{"formula": "monoclinic Bi2MgMnO6", "sg": "No. 14", "xc": "r²SCAN+U", "hole mass (at 8° from the normal to the ab plane) [m_e]": 0.75, "hole mass (along b) [m_e]": 2.2, "hole mass (at 8° from a) [m_e]": 2.5}
{"formula": "tetragonal Cu3Ni4Si", "sg": "No. 139", "xc": "r2SCAN", "reflectance (450 nm) [%]": 54, "reflectance (550 nm) [%]": 60, "reflectance (633 nm) [%]": 64, "reflectance (650 nm) [%]": 65}
{"formula": "cubic Ag3O4Sr", "sg": "No. 223", "xc": "r2SCAN", "highest NQR line (O) [MHz]": 2.40}
{"formula": "Ra2PuO2(PO4)2", "sg": "C2/m", "xc": "r²SCAN+U", "energy above hull [meV/atom]": 0.0, "density [g/cm³]": 6.18}
{"formula": "fingerite (Cu11O26V6)", "xc": "r²SCAN+U", "net moment [μB per atom]": 0.00}
{"formula": "orthorhombic Cu4Ge2Y", "sg": "No. 65", "xc": "r2SCAN", "elastic constant (C11) [GPa]": 204, "elastic constant (C12) [GPa]": 102, "elastic constant (C13) [GPa]": 46.0, "elastic constant (C22) [GPa]": 166, "elastic constant (C23) [GPa]": 97.7, "elastic constant (C33) [GPa]": 200}
{"formula": "monoclinic CoSn2Y2", "sg": "No. 12", "xc": "r2SCAN", "mean Bader charge (Y) [e]": 1.58, "mean Bader charge (Co) [e]": -0.84, "mean Bader charge (Sn) [e]": -1.16}
{"formula": "C22H18Br2N2O8", "sg": "C2/m", "xc": "r²SCAN+rVV10", "distance to the next valence band [eV]": 0.00}
{"formula": "Y3MnGaS7", "sg": "P63", "case": "at 300 K", "xc": "r2SCAN", "lattice thermal conductivity within one 100 nm grain (a) [W/(m K)]": 1.1, "lattice thermal conductivity within one 100 nm grain (b) [W/(m K)]": 1.1, "lattice thermal conductivity within one 100 nm grain (c) [W/(m K)]": 1.9}
{"formula": "tetragonal HfNW2", "sg": "No. 129", "xc": "HSE06", "density of states within about 0.2 eV of the Fermi level [states/eV per atom]": 0.393}
{"formula": "orthorhombic Cl4FrLi3", "sg": "No. 63", "xc": "r2SCAN", "energy above hull [meV/atom]": 25, "density [g/cm³]": 3.43, "formation energy with spin-orbit coupling [eV/atom]": -2.086}
{"formula": "monoclinic Ag2Ga2GeO6", "sg": "No. 12", "xc": "r2SCAN", "mean phonon frequency (Ag) [cm-1]": 115, "mean phonon frequency (Ga) [cm-1]": 236, "mean phonon frequency (Ge) [cm-1]": 280, "mean phonon frequency (O) [cm-1]": 488}